With DFT (r2SCAN), we obtain for Tm2AlSi2 (space group Immm) a ρ (I ∥ a) at 300 K of 29 μΩ·cm, a ρb(300 K) of 16 μΩ·cm and a c-axis resistivity at 300 K of 41 μΩ·cm.
With DFT (r2SCAN), we obtain for Sc5Ge3 (space group P6_3/mcm) a ρ (I ∥ a) at 300 K of 86 μΩ·cm and a c-axis resistivity at 300 K of 89 μΩ·cm.
Calculations on ScZrN (space group P-6m2) with DFT (r2SCAN) yield a ρ (I ∥ a) at 300 K of 36 μΩ·cm and a c-axis resistivity at 300 K of 160 μΩ·cm.
With DFT (r2SCAN), we obtain for PdPt2Zn3 (space group P4/mmm) a ρ (I ∥ a) at 300 K of 4.1 μΩ·cm and a c-axis resistivity at 300 K of 2.7 μΩ·cm.